Computed values

DFT (r2SCAN) run on cubic caesium potassium antimonide, Se substituting for Sb, 1 in 8 (remark: doubtful) finished: energy of substitution = -0.19 eV
DFT (r2SCAN) run on NaSmP₄O₁₂ in P2₁/c finished: bulk modulus = 53 GPa